DFT results

Formula	Space group	Functional	Result
rhombohedral Fe1 Ni6 Pt12	R-3, rhombohedral	r2SCAN meta-GGA	net magnetization 0.54 T; spin polarization at the Fermi level -35 %
tetragonal Ni3 Pt5	P4/mmm, tetragonal	r2SCAN meta-GGA	net magnetization 0.49 T; spin polarization at the Fermi level -58 %
monoclinic Co2 La3 Y1	C2/m, monoclinic	r2SCAN meta-GGA	net magnetization 0.023 T; spin polarization at the Fermi level -2 %
monoclinic Ni1 Pt8 W2	C2/m, monoclinic	r2SCAN meta-GGA	net magnetization 0.070 T; spin polarization at the Fermi level -13 %
Rb2MnI2Br4	I4/mmm	r2SCAN+U+rVV10	net magnetization 0.12 T; spin polarization at the Fermi level 52 %
rhombohedral Ba1 Cl6 Pu1	R-3, rhombohedral	r2SCAN+U	net magnetization 0.18 T
rhombohedral Ag6 F12 Hf1	R-3, rhombohedral	r2SCAN meta-GGA	net magnetization 0.080 T; spin polarization at the Fermi level -100 %
orthorhombic Cr2 Hg1 S1 Se3	Imm2, orthorhombic	r2SCAN meta-GGA	net magnetization 0.46 T